Calculated properties

Within r2SCAN with HSE06 band edges, Te_i in chekhovichite (Bi2Te2O5(TeO3)2) (in the growth limit that most favours this defect) is found to have a formation energy with Fermi level in mid gap of 3.03 eV.
Within r2SCAN with HSE06 band edges, Ni_Ta in BiTa7O19 (P-6c2, #188) (Wyckoff position 2c at (1/3, 2/3, 0), chemical potential limit giving the lowest defect formation energy) (remark: further charges may be stable) is found to have a formation energy with Fermi level in mid gap of 1.26 eV.
Within r2SCAN with HSE06 band edges, V_Ag in Ag2Ti4O9 (C2/m, #12) (Wyckoff 4i, x = 0.02, y = 0, z = 0.38, at equilibrium with the decomposition phases) (remark: further charges may be stable) is found to have a formation energy with Fermi level in mid gap of -0.15 eV.
Fe_Mg in NaCl-type MgSe (in the growth limit that most favours this defect) was studied in r2SCAN with HSE06 band edges, where its formation energy with Fermi level in mid gap equals 0.60 eV.
Within r2SCAN with HSE06 band edges, Zr on Sm's site in RbSmMo2O8 (Pbcn) (in the growth that favours it most) (remark: further charges may be stable) is found to have a formation energy with Fermi level in mid gap of -0.38 eV.
Se_i in YSc3Se6 (P21/m, #11) (in the growth limit that most favours this defect) was studied in r2SCAN with HSE06 band edges (remark: further charges may be stable), where its formation energy with Fermi level in mid gap equals 1.77 eV.
Mg_In in AgZnInTe3 (Cm, #8) (in the growth limit that most favours this defect) was studied in r2SCAN+rVV10 with HSE06 band edges, where its formation energy with Fermi level in mid gap equals 0.07 eV.
Mg_Cd in Mg2CdO3 (P-3m1, #164) (in the growth limit that most favours this defect) was studied in r2SCAN with HSE06 band edges, where its formation energy with Fermi level in mid gap equals 0.09 eV.
V_O in trigonal Y2O2S (in the growth limit that most favours this defect) was studied in r2SCAN with HSE06 band edges, where its formation energy with Fermi level in mid gap equals -0.65 eV.
Within r2SCAN with HSE06 band edges, S_Te in Cu3VTe3S (R3m, #160) (in the growth limit that most favours this defect) is found to have a formation energy with Fermi level in mid gap of 0.14 eV.
Li on Sr's site in SrY2Si3O10 (P-1) (in the growth that favours it most) was studied in r2SCAN with HSE06 band edges (remark: further charges may be stable), where its formation energy with Fermi level in mid gap equals 0.28 eV.
In_Cd in Mg2CdSeS2 (Cmc21, #36) (in the growth limit that most favours this defect) was studied in r2SCAN+rVV10 with HSE06 band edges (remark: further charges may be stable), where its formation energy with Fermi level in mid gap equals -0.18 eV.